DFT results

r2SCAN meta-GGA run on Cs2PdPu3O12 (C2/m) finished: magnetic moment per formula unit = 4.00 μB
r2SCAN meta-GGA run on Ti5ON4 (Immm) finished: magnetic moment per formula unit = 0.00 μB
r2SCAN meta-GGA run on Ag3In8Ga (I4/mmm) finished: magnetic moment per formula unit = 0.00 μB
DFT-LDA run on CrFeCoCu (F-43m) (remark: doubtful: the cells may be in different spin or electronic states, so their differences needn't come from the stated change; another spin order may be lower) finished: magnetic moment per formula unit = 3.18 μB
r2SCAN meta-GGA run on Li₂Tl₂HgCdS₄ (P4̄m2, #115) finished: magnetic moment per formula unit = 0.00 μB
r2SCAN+rVV10 run on BaIn₄Se₇ (barium indium selenide) (Pc, #7) finished: magnetic moment per formula unit = 0.00 μB
r2SCAN meta-GGA run on Hf3SnN (Cmcm) finished: magnetic moment per formula unit = 0.00 μB
r2SCAN meta-GGA run on InV₃O₈ (indium vanadium oxide) (Pnnm, #58) (remark: another spin order may be lower) finished: magnetic moment per formula unit = 2.00 μB
PBEsol+SOC run on Mn2CoGe (F-43m) (remark: doubtful) finished: magnetic moment per formula unit = 3.00 μB
r2SCAN+rVV10 run on molybdic anhydride-II finished: magnetic moment per formula unit = 0.00 μB
r2SCAN+U run on TlMnVF₆ (thallium manganese vanadium fluoride) (C2, #5) finished: magnetic moment per formula unit = 7.00 μB
r2SCAN meta-GGA run on BaAuInO4 (P-1) finished: magnetic moment per formula unit = 0.00 μB
r2SCAN+U+rVV10 run on calcite-type iron(III) borate finished: magnetic moment per formula unit = 0.00 μB
PBE+U run on K2GdCdSb2 (Pmc21) (remark: another spin order may be lower) finished: magnetic moment per formula unit = 7.66 μB
rev-vdW-DF2 run on TiSnS₄ (titanium tin sulfide) (P2/m, #10) finished: magnetic moment per formula unit = 0.00 μB
DFT (PBEsol) run on CrNb₂CN₂ (Imm2, #44) (remark: another spin order may be lower) finished: magnetic moment per formula unit = 1.78 μB
r2SCAN meta-GGA run on Zr-Al compound Zr₃Al₂ (P4/mbm, #127) finished: magnetic moment per formula unit = 0.00 μB
r2SCAN meta-GGA run on Sc6AuIn3 (P21/m) finished: magnetic moment per formula unit = 0.00 μB
r2SCAN meta-GGA run on GaAlGeO₅ (Cc, #9) finished: magnetic moment per formula unit = 0.00 μB
HSE06 hybrid DFT run on TiAg (Fd-3m) (remark: another spin order may be lower) finished: magnetic moment per formula unit = 1.99 μB
r2SCAN+rVV10 run on CeHfF₇ (cerium hafnium fluoride) (P2₁, #4) (remark: the magnetic order is undecided) finished: magnetic moment per formula unit = 1.00 μB
r2SCAN meta-GGA run on KZrS₂ (potassium zirconium sulfide) (R3̄m, #166) finished: magnetic moment per formula unit = 0.00 μB
r2SCAN meta-GGA run on BaNdAlO₄ (barium neodymium aluminum oxide) (P2₁2₁2₁, #19) (remark: 4f moments left out) finished: magnetic moment per formula unit = 0.00 μB
r2SCAN meta-GGA run on Cs-In compound Cs₂In₃ (I4/mmm, #139) finished: magnetic moment per formula unit = 0.00 μB